Calculated properties

Task: estimate the r²SCAN+rVV10 result for C10H18O6 [P21/c].
Answer: unit cell volume 494.4 Å³ and number of formula units Z 2

Task: estimate the PET-MAD-S 1.6 (machine-learned potential) result for the La-Au-Ag-Pb compound La<sub>2</sub>Au<sub>4</sub>AgPb [R-3m].
Answer: conventional cell volume (hexagonal axes) 557.5 Å³ and number of atoms in the cell 24

Q: What does DFT-r2SCAN give for the Fe-Ga compound FeGa<sub>2</sub> [I4/mmm]?
A: The volume of the unit cell is 80.40 Å³, the number of formula units Z is 2 and the volume per atom is 13.40 Å³.

Task: estimate the DFT (LDA) result for Cd<sub>4</sub>S<sub>2</sub>SeTe [P4mm].
Answer: conventional cell volume (8 atoms) 177.5 Å³

Task: estimate the DFT-HSE06 result for hafnium zirconium vanadium germanide (HfZrV<sub>2</sub>Ge<sub>2</sub>) [I4mm].
Answer: cell volume 198.5 Å³, number of formula units Z 2 and volume per atom 16.54 Å³

Q: What does HSE06+D3 give for BiAs<sub>3</sub>S<sub>6</sub> [P2<sub>1</sub>/m]?
A: The cell volume (Z = 2) is 450.8 Å³.

Task: estimate the r²SCAN+rVV10 result for Sb<sub>2</sub>S<sub>3</sub> [P2<sub>1</sub>/m].
Answer: unit cell volume (Z = 4) 523.0 Å³

Q: What does rVV10 give for CaMgSbCl [R-3m]?
A: The volume of the conventional unit cell (hexagonal axes) is 660.8 Å³ and the number of atoms in the cell is 24.

Task: estimate the r²SCAN+SOC result for Ti<sub>3</sub>Mo<sub>3</sub>C<sub>4</sub>N<sub>2</sub> [P4mm].
Answer: unit cell volume 120.7 Å³ and number of atoms in the cell 12

Q: What does DFT-r2SCAN give for B20 RuGe [P2<sub>1</sub>3]?
A: The unit cell volume is 114.5 Å³, the number of formula units Z is 4 and the volume per atom is 14.31 Å³.

Task: estimate the DFT-r2SCAN result for calcium palladium gallium silicide (Ca<sub>3</sub>PdGa<sub>3</sub>Si<sub>2</sub>) [P-62m].
Answer: cell volume V (9 atoms) 178.3 Å³

Task: estimate the r²SCAN+rVV10 result for C<sub>3</sub>H<sub>6</sub>N<sub>6</sub>O [P2<sub>1</sub>/c].
Answer: volume of the conventional unit cell 590.1 Å³ and number of formula units Z 4